When AgAu3Cu2Sn2 (Pm) is calculated with HSE06, the density of states within about 0.4 eV of the Fermi level is 0.266 states/eV per atom.
We ran MS-B86bl on NiPd3Si8 (Pm-3m) (remark: doubtful) and found that its density of states within about 0.4 eV of the Fermi level is 0.310 states/eV per atom.
When a neutral Y vacancy in Y2Co3Ge (R-3m) (calculated in a cell of 24 atoms) is calculated with r²SCAN (remark: doubtful: the cells may be in different spin or electronic states, so their differences needn't come from the stated change), the density of states within about 0.4 eV of the Fermi level is 0.727 states/eV per atom.
When substitutional Ge on the In site (11-fold site) in PdIn2 (C2/m) (sublattice concentration 1/24) is calculated with optB88-vdW, the density of states within about 0.4 eV of the Fermi level is 0.382 states/eV per atom.
When C10H10CuN2S8 (P-1) is calculated with TASK, the density of states within about 0.4 eV of the Fermi level is 0.152 states/eV per atom.
We ran LDA+SOC on Pt2B (Pnnm) and found that its density of states within about 0.4 eV of the Fermi level is 0.334 states/eV per atom.
We ran HSE06 on Zr4InN2 (Cmcm) and found that its density of states within about 0.4 eV of the Fermi level is 0.302 states/eV per atom.
When IrRh5Al8 (P2/m) (biaxially strained by +1.5% in the (001) plane) is calculated with OFR2, the density of states within about 0.4 eV of the Fermi level is 0.430 states/eV per atom.
We ran HSE06 on substitutional Bi on the Sn site in SrIr2GaSn (Cmme) (sublattice concentration 1/6) and found that its density of states within about 0.4 eV of the Fermi level is 0.350 states/eV per atom.
We ran r²SCAN on Co10FeCu (Cm) and found that its density of states within about 0.4 eV of the Fermi level is 0.794 states/eV per atom, its spin polarisation near the Fermi level is -68.74 % and its largest spin moment on one atom is 2.834 μB.
We ran PBEsol on Sr3TiAl2O9 (P-3m1) (-0.5% biaxial strain in the (0001) plane) and found that its density of states within about 0.4 eV of the Fermi level is 0.559 states/eV per atom, its energy relative to the unstrained cell is 0.571 meV/atom and its mean in-plane stress, positive in tension is -1.702 GPa.